1. monoclinic C₆H₁₆Cl₂N₂ [P2₁/c]: r²SCAN+rVV10 abs(CQ) for Cl 3.67 MHz, highest NQR transition frequency for Cl 2.01 MHz
2. tetragonal Sn₄CuNi₃Ca₂ [P-4m2]: DFT (r2SCAN) abs(CQ) for Cu 6.07 MHz, highest NQR transition frequency for Cu 3.04 MHz
3. tetragonal Zn₈Ni₄Sc [I4/mmm]: DFT (r2SCAN) abs(CQ) for Ni 10.2 MHz, highest NQR transition frequency for Ni 5.11 MHz
4. Ca4ZrNb3N8 [R-3m]: DFT (r2SCAN) abs(CQ) for Nb 17.3 MHz, highest NQR transition frequency for Nb 2.78 MHz